Computed values

r2SCAN meta-GGA run on MnSn2 [I4/mcm, No. 140] finished: volume of the conventional unit cell = 253.9 Å³, number of formula units Z = 4
MACE-MPA-0 (machine-learned potential) run on TiTaC2 [R-3m, No. 166] finished: unit cell volume (hexagonal axes, Z = 3) = 128.0 Å³
SG4 run on BaHgGe [P63/mmc, No. 194] finished: unit-cell volume = 175.3 Å³, number of atoms in the cell = 6
r2SCAN meta-GGA run on dolomite-type BaTi(BO3)2 [R-3, No. 148] finished: cell volume (hexagonal axes, 30 atoms) = 360.9 Å³, volume per atom = 12.03 Å³
OFR2 run on Ru2Al3 [I4/mmm, No. 139] finished: unit-cell volume (Z = 2) = 134.4 Å³, volume per atom = 13.44 Å³
r2SCAN+rVV10 run on NaTe4 [P-1, No. 2] finished: unit cell volume (10 atoms) = 324.4 Å³
r2SCAN meta-GGA run on CaAg4P2 [P42/mnm] finished: unit cell volume = 261.3 Å³, number of formula units Z = 2
r2SCAN meta-GGA run on NaInSnS4 [P4122, No. 91] finished: unit cell volume = 666.1 Å³, number of atoms in the cell = 28
DFT (PBEsol) run on InGaN2 [P3m1, No. 156] finished: cell volume V = 53.56 Å³, number of formula units Z = 1
r2SCAN meta-GGA run on Zr5O3 [Pmc21, No. 26] finished: volume of the unit cell (16 atoms) = 247.7 Å³
PET-OMat-S+D3(BJ) (machine-learned potential) run on InGaAs2 [P3m1, No. 156] finished: volume of the unit cell = 206.2 Å³, number of formula units Z = 2
DFT (PBE) run on GaAlO3 [R32, No. 155] finished: volume of the conventional unit cell (hexagonal axes) = 282.1 Å³, number of formula units Z = 6, volume per atom = 9.402 Å³
PET-OMat-S (machine-learned potential) run on Hf2CoCuGe2 [P3m1, No. 156] finished: unit cell volume = 95.53 Å³, number of formula units Z = 1, volume per atom = 15.92 Å³
r2SCAN meta-GGA run on WC-type MoP finished: unit cell volume (Z = 1) = 28.87 Å³
DFT (PBEsol) run on HfSn2GeO8 [Cmm2] finished: volume of the unit cell (Z = 2) = 277.4 Å³
PET-MAD-S 1.6 (machine-learned potential) run on Ga5NP4 [Imm2, No. 44] finished: unit cell volume = 363.4 Å³, number of formula units Z = 2, volume per atom = 18.17 Å³
HSE06 hybrid DFT run on Ta3Mo [Immm, No. 71] finished: cell volume = 139.0 Å³, number of formula units Z = 2
DFT (PBEsol) run on Ti3Mo2C2N3 [R3m, No. 160] finished: cell volume V (hexagonal axes, 30 atoms) = 291.6 Å³
r2SCAN meta-GGA run on K2HfSi3O9 [P63/m] finished: volume of the unit cell (Z = 2) = 422.1 Å³
r2SCAN meta-GGA run on ZrFeRu2B2 [P-6m2] finished: unit-cell volume (6 atoms) = 77.16 Å³
DFT (PBEsol) run on Sc2C [P-3m1, No. 164] finished: unit cell volume (Z = 1) = 52.53 Å³
DFT (PBEsol) run on Zr3Ru3GeSi2 [P-62m] finished: unit cell volume (9 atoms) = 142.6 Å³
PET-OMat-S (machine-learned potential) run on Mg5Al3 [C2, No. 5] finished: unit-cell volume = 324.7 Å³, number of atoms in the cell = 16, volume per atom = 20.29 Å³
MACE-MPA-0 (machine-learned potential) run on Hg2AsBr [P3m1] finished: unit-cell volume (4 atoms) = 133.1 Å³
MACE-MPA-0 (machine-learned potential) run on MnFeAuAl [F-43m, No. 216] finished: volume of the unit cell (Z = 4) = 225.0 Å³, volume per atom = 14.06 Å³
r2SCAN meta-GGA run on KLaNb4O12 [Pmc21, No. 26] finished: cell volume V (Z = 2) = 478.1 Å³
r2SCAN+rVV10 run on MgPo [F-43m, No. 216] finished: unit cell volume = 290.9 Å³, number of atoms in the cell = 8
DFT-LDA run on BaTeCl [C2/m, No. 12] finished: cell volume = 380.4 Å³, number of atoms in the cell = 12, volume per atom = 31.70 Å³
TM run on TiRu3 [Pm-3m, No. 221] finished: cell volume (Z = 1) = 56.04 Å³
r2SCAN+D4+SOC run on Rb3InP2 [Ibam] finished: unit cell volume = 821.3 Å³, number of atoms in the cell = 24
HSE06 hybrid DFT run on ordered CuInSi0.5Ge0.5Se4 [C2, No. 5] finished: conventional cell volume (28 atoms) = 723.2 Å³
DFT (PBEsol) run on Pb [Fm-3m, No. 225] finished: unit cell volume = 120.2 Å³, number of atoms in the cell = 4, volume per atom = 30.05 Å³